r2SCAN gives TmFe4Si2 (Pnnm, #58) an elastic constant (C11) of 188 GPa, an elastic constant (C12) of 100 GPa, an elastic constant (C13) of 125 GPa, an elastic constant (C22) of 246 GPa, an elastic constant (C23) of 70.8 GPa and an elastic constant (C33) of 280 GPa. HSE06 predicts that ScP2O7 (P21, #4) has a computed band gap of 0.36 eV. r2SCAN predicts that Ba5P (P4/mmm) has a field gradient Vzz (P) of 1.78 ×10²¹ V/m² and a field gradient's asymmetry (P) of 0.00. r2SCAN gives MgPdAuIn (F-43m, #216) a mean Bader charge (Mg) of 1.62 e, a mean Bader charge (Pd) of -0.91 e, a mean Bader charge (Au) of -1.27 e and a mean Bader charge (In) of 0.55 e. r2SCAN+U gives lepidocrocite (FeO2H) (Cmcm, #63) a mean Bader basin volume (Fe) of 7.7 Å³, a mean Bader basin volume (O) of 13.1 Å³ and a mean Bader basin volume (H) of 1.2 Å³. r2SCAN predicts that HfCo2Cu (P4/mmm, #123) has a magnetisation of 0.19 T and a spin polarisation at Fermi level of -86 %. r2SCAN+SOC gives electron carriers in TlBa2SbO6 (Fm-3m, #225) (remark: The undoped crystal's own electrons and holes change the coefficient by 10 μV/K or more up to 10¹⁹ per cm³ at 600 K and up to 10¹⁹ at 900 K, and the second set's often at heavier doping and lower temperature too. Those values hang on the gap, and on giving electrons and holes the same relaxation time. r2SCAN usually makes a gap too narrow. HSE06 gives these bands a gap of 1.10 eV) a Seebeck coefficient at 600 K (doping 1e+18 per cm³) of -136 μV/K, a Seebeck coefficient at 600 K (doping 1e+19 per cm³) of -124 μV/K and a Seebeck coefficient at 600 K (doping 1e+20 per cm³) of -44 μV/K. r2SCAN predicts that CuPS3 (P42/mnm) has an electron Frohlich coupling of 1.20, an electron polaron binding of 52 meV, a hole Frohlich coupling of 0.801, a hole polaron binding of 33 meV and a mean longitudinal polar phonon of 40 meV. r2SCAN gives Ti8CoAu3 (P4/mmm, #123) an electrons per atom (filled shells, Ti 3d) of 2.9, a band centre from the Fermi level (filled shells, Ti 3d) of -1.43 eV, an electrons per atom (filled shells, Co 3d) of 7.8, a band centre from the Fermi level (filled shells, Co 3d) of -2.43 eV, an electrons per atom (filled shells, Au 5d) of 9.6 and a band centre from the Fermi level (filled shells, Au 5d) of -5.37 eV. r2SCAN+rVV10 gives SrCaNiGa (R3m) a states at the Fermi level per eV per atom of its element (Sr 4d) of 0.67, a states at the Fermi level per eV per atom of its element (Ca 3d) of 0.49, a states at the Fermi level per eV per atom of its element (Ni 3d) of 0.56, a states at the Fermi level per eV per atom of its element (Ga 4s) of 0.050 and a states at the Fermi level per eV per atom of its element (Ga 4p) of 1.09. r2SCAN gives FeRhIrPt (Pmmm) an energy of formation of -0.17 eV per atom. r2SCAN predicts that Ba6Mg23 (Fm-3m, #225) has a states at the Fermi level of 0.63 per eV per atom. r2SCAN gives Fe2AsP (Pmc21) an electrons per atom (filled shells, Fe 3d) of 7.0, a band centre from the Fermi level (filled shells, Fe 3d) of -2.25 eV, an electrons per atom (filled shells, As 4s) of 1.6, a band centre from the Fermi level (filled shells, As 4s) of -12.13 eV, an electrons per atom (filled shells, As 4p) of 3.6 and a band centre from the Fermi level (filled shells, As 4p) of -4.67 eV. HSE06 gives Al2VF9 (P-3m1, #164) a sizes of the largest moments within atomic spheres (V) of 1.55 μB. PET-OMat-S (machine-learned potential) gives Nb5Ru (Cmmm, #65) a bulk modulus of 194 GPa. r2SCAN predicts that the diamond(001)/GdSi interface has an interface energy of 3.94 J/m². r2SCAN+SOC gives Ge3As2Te6 (R-3m) (remark: The undoped crystal's own electrons and holes change the coefficient by 10 μV/K or more up to 10¹⁸ per cm³ at 300 K, up to 10¹⁹ at 600 K and up to 10²⁰ at 900 K, and the second set's often at heavier doping and lower temperature too. Those values hang on the gap, and on giving electrons and holes the same relaxation time. r2SCAN usually makes a gap too narrow) a undoped Seebeck coefficient (a, 300 K) of 48 μV/K, a undoped Seebeck coefficient (a, 600 K) of 44 μV/K and a undoped Seebeck coefficient (a, 900 K) of 12 μV/K. HSE06 gives Li3Cr2VO6 (C2/m) a sizes of the largest moments within atomic spheres (Cr) of 2.44 μB and a sizes of the largest moments within atomic spheres (V) of 1.51 μB. r2SCAN+rVV10 predicts that GaAlTeS (P3m1, #156) has an electron density of states mass of 2.0 m_e, an effective density of conduction states at 300 K of 6.9e+19 per cm³, a distance to the next conduction band of 0.54 eV, a hole mass of 0.49 m_e, a hole density of states mass of 2.0 m_e and an effective density of valence states at 300 K of 7.2e+19 per cm³. RPBE predicts that ReO3-type ScF3 has an elastic constant C33 of 211 GPa, an elastic constant C44 of 19.0 GPa and an elastic constant C66 of 19.0 GPa. HSE06 gives Y2MgCoO6 (R-3, #148) a computed least direct gap of 2.70 eV. r2SCAN+U+rVV10 gives MnOF3 (C2/c) a density of 3.16 g/cm³. PBEsol gives GdCoPb2Si (Fmm2, #42) a net moment of 1.38 μB per atom. r2SCAN+rVV10 predicts that C12H10CoN6O6 (P21/c, #14) has a nearest neighbours (O–H) of 0.97 Å, a nearest neighbours (C–H) of 1.08 Å, a nearest neighbours (C–O) of 1.25 Å, a nearest neighbours (C–N) of 1.32 Å, a nearest neighbours (C–C) of 1.39 Å and a nearest neighbours (Co–O) of 2.06 Å. LDA gives WPt3 (I4/mmm, #139) an energy of formation of -0.29 eV per atom. r2SCAN+rVV10 gives the AlInN2(100) [Pmc21] [wurtzite (11-20)]/As2Te3(001) [C2/m] interface a work of separation of 1.19 J/m², a shortest distance across of 1.84 Å and an interface dipole of -0.46 eV. rev-vdW-DF2 gives TiSn2Pt2Se10 (P3m1, #156) (ε_[1-100] = -1.2%, uniaxial) an energy relative to the unstrained cell of 1.060 meV/atom and a uniaxial stress, positive in tension of -1.213 GPa. HSE06+SOC predicts that the interface of InGaN (In fraction 0.375) with In0.0625Al0.8125Ga0.125N, pseudomorphic on Mg0.125Zn0.875O(0001) (remark: this method failed a lab check: barrier for holes) has a hole barrier from the first layer into the second of 0.655 eV. r2SCAN gives CeScS3 (Pnma, #62) an electrons per atom (filled shells, Ce 5d) of 1.7, an electrons per atom (filled shells, Ce 4f) of 1.2, a band centre from the valence band top (filled shells, Ce 4f) of -0.27 eV, an electrons per atom (filled shells, Sc 3d) of 1.6, an electrons per atom (filled shells, S 3p) of 4.7 and a band centre from the valence band top (filled shells, S 3p) of -3.08 eV. r2SCAN gives Li3AmAs2 (P-3m1, #164) a nearest neighbours (Li–As) of 2.57 Å, a nearest neighbours (Li–Li) of 2.67 Å and a nearest neighbours (Am–As) of 3.03 Å. r2SCAN+rVV10 shifted to the HSE06 gap gives Ca2YAgSe4 (P2/m) a computed onset above band gap of 1.23 eV, an onset of direct absorption at 10 per μm of 3.44 eV, a direct absorption at 589 nm of 0.063 per μm and an efficiency of an ideal solar cell 0.5 μm thick by direct absorption of 5.1 %. r2SCAN gives PtAgZn2 (Pmmm) a permittivity at 633 nm (ε1) of -11 and a permittivity at 633 nm (ε2) of 5.6.